{"formula": "monoclinic TiZrMoSi₆", "sg": "P2", "xc": "MACE-MPA-0 (machine-learned potential)", "frequency of the lowest Γ-point optical mode (negative values denote imaginary frequencies) [cm-1]": 148.1}
{"formula": "cubic LiLuPtGe", "sg": "F4̄3m", "xc": "DFT-r2SCAN", "bulk modulus B [GPa]": 113}
{"formula": "tetragonal SnGe₂Si", "sg": "I4̄2d", "xc": "DFT-r2SCAN", "shear modulus [GPa]": 48.7, "Young's modulus of elasticity [GPa]": 118, "ν": 0.21, "density [g/cm3]": 4.92, "bulk modulus under hydrostatic loading [GPa]": 68.2, "Ranganathan–Ostoja-Starzewski anisotropy index": 0.33}
{"formula": "orthorhombic ScWN₃", "sg": "Pmc2₁", "xc": "WC", "calculated bandgap [eV]": 1.24}